Computed values

Formula & Space group & System & Method & Result \\
\hline
CsCl-type AlRu & - & - & HSE06 & average DOS within approximately ±0.4 eV of the Fermi level 0.599 states/eV per atom \\
tetragonal GaAlNb2 & No. 119 & superlattice with 1/1 periodicity & r2SCAN & average DOS within approximately ±0.4 eV of the Fermi level 0.328 states/eV per atom \\
hexagonal Hf3O & No. 182 & - & SG4 & average DOS within approximately ±0.4 eV of the Fermi level 0.552 states/eV per atom \\
rhombohedral Ag6Au7 & No. 166 & Cd at the Ag position (16-fold site), 1 in every 24 substituted & r2SCAN & average DOS within approximately ±0.4 eV of the Fermi level 0.249 states/eV per atom \\
K3Cu2F7 & I4/mmm & - & PBEsol & average DOS within approximately ±0.4 eV of the Fermi level 0.264 states/eV per atom; spin polarization near the Fermi level -33.26 %; max. atomic spin moment m_s 0.693 Bohr magnetons \\
tetragonal Al11Ti5 & No. 99 & +3.6% [110] uniaxial strain & HSE06 & average DOS within approximately ±0.4 eV of the Fermi level 0.317 states/eV per atom \\
Sr2TaNbO6 & P4/mmm & neutral O vacancy (next to 1 Nb and 1 Ta), 30-atom cell & AM05 & average DOS within approximately ±0.4 eV of the Fermi level 0.249 states/eV per atom \\
hexagonal Ga3PdSc2 & No. 194 & - & PBEsol & average DOS within approximately ±0.4 eV of the Fermi level 0.779 states/eV per atom; Voigt–Reuss–Hill shear modulus 62.40 GPa; polycrystalline Young's modulus (Hill) 157.9 GPa; stiffness matrix element C11 186.8 GPa; stiffness matrix element C12 72.43 GPa; stiffness matrix element C13 69.38 GPa \\
Ruddlesden–Popper V2Sr3O7 & - & - & LDA & average DOS within approximately ±0.4 eV of the Fermi level 0.327 states/eV per atom; max. atomic spin moment m_s 0.000 Bohr magnetons \\
orthorhombic Ni6PtFe5 & No. 71 & - & r2SCAN & average DOS within approximately ±0.4 eV of the Fermi level 0.557 states/eV per atom; spin polarization near the Fermi level -50.64 %; max. atomic spin moment m_s 3.015 Bohr magnetons \\
Nb5Te4 & I4/m & - & rMS-RPBEl & average DOS within approximately ±0.4 eV of the Fermi level 0.587 states/eV per atom \\
HfNb3Mo2N6 & P3m1 & - & PBEsol & average DOS within approximately ±0.4 eV of the Fermi level 0.400 states/eV per atom; Voigt–Reuss–Hill shear modulus 149.4 GPa; polycrystalline Young's modulus (Hill) 390.3 GPa; stiffness matrix element C11 586.6 GPa; stiffness matrix element C12 216.8 GPa; stiffness matrix element C13 201.2 GPa \\
orthorhombic TiZr5O8 & No. 65 & - & r2SCAN & average DOS within approximately ±0.4 eV of the Fermi level 0.279 states/eV per atom; Ti3O4–Zr3O4 mixing energy (I4/mmm endmembers as reference) 8.886 meV/atom \\
Co4AlB & I422 & - & vdW-DF & average DOS within approximately ±0.4 eV of the Fermi level 1.163 states/eV per atom; spin polarization near the Fermi level -54.04 %; max. atomic spin moment m_s 1.037 Bohr magnetons \\
orthorhombic Ni2TaTiSi2 & No. 38 & neutral missing Si atom (14-fold site), supercell of 24 atoms & r2SCAN+SOC & average DOS within approximately ±0.4 eV of the Fermi level 0.614 states/eV per atom \\
CsCl-type GaCo & - & Al at the Co position, 1 in every 16 substituted & rev-vdW-DF2 & average DOS within approximately ±0.4 eV of the Fermi level 0.574 states/eV per atom; spin polarization near the Fermi level 10.33 %; net spin magnetization integrated over the cell 3.977 Bohr magnetons; max. atomic spin moment m_s 0.388 Bohr magnetons \\
tetragonal AgPd3Ba2Sb4 & No. 115 & - & r2SCAN+SOC & average DOS within approximately ±0.4 eV of the Fermi level 0.436 states/eV per atom \\
rhombohedral FeMn3Si4 & No. 146 & Ru at the Fe position, 1 in every 4 substituted & PBEsol & average DOS within approximately ±0.4 eV of the Fermi level 0.805 states/eV per atom; spin polarization near the Fermi level -20.75 %; net spin magnetization integrated over the cell 10.8 Bohr magnetons; max. atomic spin moment m_s 0.932 Bohr magnetons \\
Ta4GeSi7 & P4mm & - & LDA & average DOS within approximately ±0.4 eV of the Fermi level 0.287 states/eV per atom \\
Ti2VSi2 & P4/mbm & - & r2SCAN & average DOS within approximately ±0.4 eV of the Fermi level 0.565 states/eV per atom \\
triclinic W2Nb2S5Se3 & No. 1 & Sb at the Se position (site 3 of 3), 1 in every 6 substituted & r2SCAN+rVV10 & average DOS within approximately ±0.4 eV of the Fermi level 0.539 states/eV per atom \\
monoclinic CoZr2Ge2 & No. 12 & - & r2SCAN+rVV10 & average DOS within approximately ±0.4 eV of the Fermi level 0.635 states/eV per atom \\
trigonal NbSc2Ba3O9 & No. 164 & neutral missing Ba atom (site 2 of 2), supercell of 30 atoms & HSE06 & average DOS within approximately ±0.4 eV of the Fermi level 0.522 states/eV per atom \\
Ta4InGa & C2/m & - & PBEsol & average DOS within approximately ±0.4 eV of the Fermi level 0.779 states/eV per atom \\